Calculated properties

* Ag$_2$GeS$_3$ (space group #36): HSE conventional cell volume (Z = 4) 542.9 Å³
* BaBi$_2$Pd$_2$ (space group #139): r2SCAN+rVV10 conventional cell volume (Z = 2) 267.5 Å³
* LaNSe$_2$Ti (space group #24): GGA-PBE conventional cell volume (20 atoms) 408.9 Å³
* wurtzite CdSe (space group P63mc): PET-MAD-S 1.6 (machine-learned potential) conventional cell volume (4 atoms) 115.4 Å³